Calculated properties

| formula | symmetry | functional | cell volume (14 atoms) [Å³] |
|---|---|---|---|
| Ir$_{2}$Pt$_{2}$Ni$_{3}$ | C2/m | PET-OMat-S (machine-learned potential) | 187.3 |